Calculated properties

When ordered LaTe₀.₅S₀.₅ (space group No. 166) is calculated with HSE06, the unit cell volume (hexagonal axes) is 351.2 Å³, the number of atoms in the cell is 12 and the volume per atom is 29.27 Å³.
When B2 AuZn is calculated with PET-OMAD-S (machine-learned potential), the unit cell volume (Z = 1) is 30.53 Å³ and the volume per atom is 15.27 Å³.